Computed values

Calculations on Nb3W3Ga2 intermetallic (space group R32) with PBEsol yield a unit cell volume (hexagonal axes) of 382.2 Å³ and a number of formula units Z of 3. With WC, we obtain for SrAlPdGe2 (space group I-4m2) a unit cell volume of 197.4 Å³, a number of formula units Z of 2 and a volume per atom of 19.74 Å³. With r²SCAN, we obtain for Ir4InB4 (space group P42/n) a conventional cell volume (18 atoms) of 232.9 Å³ and a volume per atom of 12.94 Å³. Calculations on Sn2Ge2TeSe3 (space group Cm) with PET-OMat-S (machine-learned potential) yield a volume of the conventional unit cell of 447.6 Å³, a number of formula units Z of 2 and a volume per atom of 27.98 Å³. With r²SCAN, we obtain for MgCl2 (space group P42/mnm) a volume of the unit cell (6 atoms) of 131.3 Å³ and a volume per atom of 21.89 Å³. With PBE, we obtain for the potassium zinc arsenide KZnAs (space group P-6m2) a volume of the conventional unit cell of 82.38 Å³, a number of atoms in the cell of 3 and a volume per atom of 27.46 Å³. With PBEsol, we obtain for the tin lead silicide Sn5Pb4Si (space group R3m) a unit cell volume (hexagonal axes) of 1068 Å³ and a number of formula units Z of 3. With PET-OMat-S (machine-learned potential), we obtain for the cesium calcium zinc bromide Cs2CaZnBr6 (space group Fm-3m) a unit-cell volume (Z = 4) of 1379 Å³ and a volume per atom of 34.48 Å³. Calculations on Y4Te3Se3S (space group C2) with TM yield a cell volume V of 631.8 Å³ and a number of atoms in the cell of 22. Calculations on Pd6CuNiZn4 intermetallic (space group I4/mmm) with r²SCAN+rVV10 (remark: doubtful: a missing or small moment may come from starting with too little spin, or none) yield a cell volume (24 atoms) of 321.4 Å³ and a volume per atom of 13.39 Å³. Calculations on Ti4Ta2CN (space group P-3m1) with PBE yield a unit cell volume (8 atoms) of 113.9 Å³. Calculations on InGa5Se4S2 (space group Cm) with PET-OMat-S+D3(BJ) (machine-learned potential) yield a cell volume V (24 atoms) of 583.5 Å³ and a volume per atom of 24.31 Å³. With r²SCAN+U, we obtain for the gallium vanadium oxide Ga2V4O9 (space group C2/c) a unit cell volume of 601.2 Å³, a number of formula units Z of 4 and a volume per atom of 10.02 Å³. Calculations on LiZnP (space group F-43m) with PET-OMAD-S (machine-learned potential) yield a volume of the unit cell of 182.4 Å³, a number of formula units Z of 4 and a volume per atom of 15.20 Å³. With r²SCAN, we obtain for alpha-sodium azide a volume of the conventional unit cell (Z = 2) of 110.3 Å³. Calculations on InAlAsSb (space group P3m1) with MACE-MPA-0 (machine-learned potential) yield a unit cell volume of 117.6 Å³ and a number of atoms in the cell of 4.